First-principles data

1. YTe2Se in Cmcm: r²SCAN+rVV10 (remark: metallic, and in good metals electrons carry most of the heat) electronic part of the thermal conductivity (WF law, r2SCAN, 300 K) 38 W m⁻¹ K⁻¹, B/G ratio 1.86, longitudinal elastic wave velocity (vl) 3.68 km s⁻¹, S-wave velocity VS 2.06 km s⁻¹, vm 2.29 km s⁻¹, θD 225 K, minimum lattice thermal conductivity κ_min 0.47 W m⁻¹ K⁻¹
2. InBSb2 in P-4m2, +1% strain applied along the [100] axis: PET-OMat-S (machine-learned potential) (remark: without LO-TO splitting) highest phonon wavenumber at q = 0 (without LO–TO splitting) 480 cm⁻¹